* cubic Zn8Se7S (#216): r2SCAN meta-GGA hole polaron binding energy (Fröhlich model) 28 meV, electron Fröhlich polaron binding energy 13 meV
* cubic GaAl3As4 (#215): r2SCAN meta-GGA hole polaron binding energy (Fröhlich model) 12 meV, electron Fröhlich polaron binding energy 6 meV